HSE06 hybrid DFT gives Hf2SnO6 (Pbcn) a net moment per formula unit of 0.00 μB.
r2SCAN meta-GGA predicts that Dy5Ru2Te2 (Cmce) (remark: 4f moments left out) has a net moment per formula unit of 0.00 μB.
r2SCAN meta-GGA predicts that ZrBe4C3 (R-3m) has a net moment per formula unit of 0.00 μB.
r²SCAN+U+rVV10 predicts that RbTlCuCl4 (P2_1/m) has a net moment per formula unit of 0.00 μB.
GGA-PBEsol gives CoNi (Pm-3m) a net moment per formula unit of 2.27 μB.
r²SCAN+rVV10 predicts that RhTeI (C2/m) has a net moment per formula unit of 0.00 μB.
r²SCAN+rVV10 gives Pt2Fe3Si2 (C2/m) (remark: another spin order may be lower) a net moment per formula unit of 7.88 μB.
r2SCAN meta-GGA gives Na2MgSiO4 (Pc) a net moment per formula unit of 0.00 μB.